compound & space group & case & functional & remark & result \\
\hline
rhombohedral WS2 & - & V_S defect, site 3a at 0 0 0.42 & r2SCAN+rVV10 with HSE06 band edges & - & unpaired-electron count n_unp at a net charge of 0 0.00; unpaired-electron count n_unp at a net charge of -1 1 \\
MgZn2Se3 & #9 & N_Se defect, site 4a at 0.37 0.41 0.12 & r2SCAN with HSE06 band edges & further charges may be stable & unpaired-electron count n_unp at a net charge of 0 1; unpaired-electron count n_unp at a net charge of -1 0.00 \\
Na2BeB2O5 & #15 & Al_Be defect & r2SCAN with HSE06 band edges & - & unpaired-electron count n_unp at a net charge of +1 0.00; unpaired-electron count n_unp at a net charge of 0 1; unpaired-electron count n_unp at a net charge of -1 0.00 \\
NaCl-type SrO & - & C_O defect & r2SCAN with HSE06 band edges & further charges may be stable & unpaired-electron count n_unp at a net charge of +4 0.00; unpaired-electron count n_unp at a net charge of 0 2; unpaired-electron count n_unp at a net charge of -1 1; unpaired-electron count n_unp at a net charge of -2 0.00 \\
delafossite CuRhO2 & #166 & Zn_Cu defect & r2SCAN with HSE06 band edges & further charges may be stable & unpaired-electron count n_unp at a net charge of +1 0.00; unpaired-electron count n_unp at a net charge of 0 1 \\
KLi4NbO5 & P-1 & Nb on Li's site, site 2i at 0.39 0.66 0.11 & r2SCAN with HSE06 band edges & further charges may be stable & unpaired-electron count n_unp at a net charge of +4 0.00; unpaired-electron count n_unp at a net charge of +3 1; unpaired-electron count n_unp at a net charge of +1 1; unpaired-electron count n_unp at a net charge of -2 2 \\
c-Hf3N4 & - & vanadium atom occupying a hafnium lattice site & r2SCAN with HSE06 band edges & - & unpaired-electron count n_unp at a net charge of +1 0.00; unpaired-electron count n_unp at a net charge of 0 1; unpaired-electron count n_unp at a net charge of -1 2; unpaired-electron count n_unp at a net charge of -2 3 \\
Al4SnSe7 & #7 & In_Sn defect & r2SCAN+rVV10 with HSE06 band edges & - & unpaired-electron count n_unp at a net charge of +1 0.00; unpaired-electron count n_unp at a net charge of 0 1; unpaired-electron count n_unp at a net charge of -1 0.00 \\
C14H8Cu2N6O & #15 & F_O defect & r2SCAN+rVV10 with HSE06 band edges & - & unpaired-electron count n_unp at a net charge of 0 1; unpaired-electron count n_unp at a net charge of -1 0.00 \\
Li2PtH6 & #225 & Pt_i defect & r2SCAN with HSE06 band edges & further charges may be stable & unpaired-electron count n_unp at a net charge of +4 0.00; unpaired-electron count n_unp at a net charge of +3 1; unpaired-electron count n_unp at a net charge of +2 0.00; unpaired-electron count n_unp at a net charge of +1 1; unpaired-electron count n_unp at a net charge of 0 0.00; unpaired-electron count n_unp at a net charge of -1 1 \\
Ca2Zr3O8 & #12 & V_O defect, site 4i at 0.4 0 0.57 & r2SCAN with HSE06 band edges & further charges may be stable & unpaired-electron count n_unp at a net charge of +2 0.00; unpaired-electron count n_unp at a net charge of +1 1; unpaired-electron count n_unp at a net charge of 0 0.00 \\
Ba3MgNb2O9 & #164 & Ti_Nb defect & r2SCAN with HSE06 band edges & - & unpaired-electron count n_unp at a net charge of +1 0.00; unpaired-electron count n_unp at a net charge of 0 1; unpaired-electron count n_unp at a net charge of -1 0.00 \\
Ba3W2O9 & R-3m & Ba vacancy, site 6c at 0 0 0.21 & r2SCAN with HSE06 band edges & By its imaginary polar vibration the perfect crystal would distort at 0 K, and these numbers are for the undistorted form & unpaired-electron count n_unp at a net charge of +2 2; unpaired-electron count n_unp at a net charge of -2 0.00 \\
AgCuAl2Te4 & #82 & Te_i defect & r2SCAN+rVV10 with HSE06 band edges & further charges may be stable & unpaired-electron count n_unp at a net charge of +1 1; unpaired-electron count n_unp at a net charge of 0 0.00; unpaired-electron count n_unp at a net charge of -2 0.00 \\
leiteite (ZnAs2O4) & - & Ge_As defect, site 4e at 0.01 0.73 0.09 & r2SCAN+rVV10 with HSE06 band edges & - & unpaired-electron count n_unp at a net charge of +1 0.00; unpaired-electron count n_unp at a net charge of 0 1; unpaired-electron count n_unp at a net charge of -1 0.00 \\
Ag2InAlSe4 & #82 & Ag_In defect & r2SCAN+rVV10 with HSE06 band edges & further charges may be stable & unpaired-electron count n_unp at a net charge of 0 2; unpaired-electron count n_unp at a net charge of -1 1; unpaired-electron count n_unp at a net charge of -2 0.00 \\
LuNbO4 & #13 & V_O defect, site 4g at 0.26 0.44 0.98 & r2SCAN with HSE06 band edges & further charges may be stable & unpaired-electron count n_unp at a net charge of +2 0.00; unpaired-electron count n_unp at a net charge of +1 1; unpaired-electron count n_unp at a net charge of 0 0.00 \\
In7AlP8 & #216 & V_P defect, site 16e at 0.88 0.88 0.88 & r2SCAN+rVV10 with HSE06 band edges & - & unpaired-electron count n_unp at a net charge of +1 0.00; unpaired-electron count n_unp at a net charge of 0 1; unpaired-electron count n_unp at a net charge of -1 0.00 \\
RbZn2(HPO4)(PO4) & P-1 & N on O's site, site 2i at 0.43 0.7 0.55 & r2SCAN with HSE06 band edges & - & unpaired-electron count n_unp at a net charge of +1 0.00; unpaired-electron count n_unp at a net charge of 0 1; unpaired-electron count n_unp at a net charge of -1 0.00 \\
Ca6HfO8 & Fm-3m & Ca vacancy & r2SCAN with HSE06 band edges & - & unpaired-electron count n_unp at a net charge of +1 1; unpaired-electron count n_unp at a net charge of 0 0.00; unpaired-electron count n_unp at a net charge of -1 1; unpaired-electron count n_unp at a net charge of -2 0.00 \\
Cu2ZnSiTeS3 & Cm & Si vacancy & r2SCAN with HSE06 band edges & further charges may be stable & unpaired-electron count n_unp at a net charge of +2 0.00; unpaired-electron count n_unp at a net charge of +1 1; unpaired-electron count n_unp at a net charge of -2 0.00; unpaired-electron count n_unp at a net charge of -3 1 \\
LaY7O12 & #15 & V_Y defect, site 4e at 0 0.72 0.25 & r2SCAN with HSE06 band edges & further charges may be stable & unpaired-electron count n_unp at a net charge of +3 0.00; unpaired-electron count n_unp at a net charge of +2 1; unpaired-electron count n_unp at a net charge of +1 0.00; unpaired-electron count n_unp at a net charge of 0 1; unpaired-electron count n_unp at a net charge of -2 1; unpaired-electron count n_unp at a net charge of -3 0.00 \\
AuAsS & Pca21 & Cl on S's site & r2SCAN+rVV10 with HSE06 band edges & - & unpaired-electron count n_unp at a net charge of +1 0.00; unpaired-electron count n_unp at a net charge of 0 1; unpaired-electron count n_unp at a net charge of -1 0.00 \\
La3CuO2S3 & #62 & S_O defect, site 4c at 0.23 0.25 0.99 & r2SCAN with HSE06 band edges & - & unpaired-electron count n_unp at a net charge of +1 1; unpaired-electron count n_unp at a net charge of 0 0.00 \\
Ag2PO3F & C2/c & O on F's site & r2SCAN with HSE06 band edges & further charges may be stable & unpaired-electron count n_unp at a net charge of 0 1; unpaired-electron count n_unp at a net charge of -1 0.00 \\
Y3ONS2 & C2/m & P on S's site, site 4i at 0.36 0 0.53 & r2SCAN with HSE06 band edges & - & unpaired-electron count n_unp at a net charge of +3 0.00; unpaired-electron count n_unp at a net charge of +2 1; unpaired-electron count n_unp at a net charge of +1 0.00; unpaired-electron count n_unp at a net charge of 0 1; unpaired-electron count n_unp at a net charge of -1 0.00 \\
AgIn2PSe2 & I-4m2 & In vacancy & r2SCAN+rVV10 with HSE06 band edges & further charges may be stable & unpaired-electron count n_unp at a net charge of +1 0.00; unpaired-electron count n_unp at a net charge of -1 0.00; unpaired-electron count n_unp at a net charge of -2 1 \\
GeNb2O6 & #9 & As_Ge defect & r2SCAN with HSE06 band edges & further charges may be stable & unpaired-electron count n_unp at a net charge of +1 0.00; unpaired-electron count n_unp at a net charge of 0 1 \\
Ba2SrUO6 & R-3 & Ba vacancy & r2SCAN with HSE06 band edges & The perfect crystal gains by a distortion that a defect or a carrier set off in another calculation, so it is probably unstable at 0 K, and these numbers are for the undistorted form & unpaired-electron count n_unp at a net charge of 0 0.00; unpaired-electron count n_unp at a net charge of -1 1; unpaired-electron count n_unp at a net charge of -2 0.00 \\
Lu5GaS9 & #2 & Ga_Lu defect, site 2i at 0.04 0.19 0.46 & r2SCAN with HSE06 band edges & further charges may be stable & unpaired-electron count n_unp at a net charge of +2 0.00; unpaired-electron count n_unp at a net charge of 0 0.00; unpaired-electron count n_unp at a net charge of -1 1; unpaired-electron count n_unp at a net charge of -2 0.00 \\
TiSn7O16 & Immm & Al on Sn's site, site 4i at 0 0 0.25 & r2SCAN with HSE06 band edges & - & unpaired-electron count n_unp at a net charge of +1 0.00; unpaired-electron count n_unp at a net charge of 0 1; unpaired-electron count n_unp at a net charge of -1 0.00 \\
Al2SiO5 & #58 & Mn_Al defect, site 4e at 0 0 0.24 & r2SCAN with HSE06 band edges & - & unpaired-electron count n_unp at a net charge of +1 3; unpaired-electron count n_unp at a net charge of 0 4; unpaired-electron count n_unp at a net charge of -1 5 \\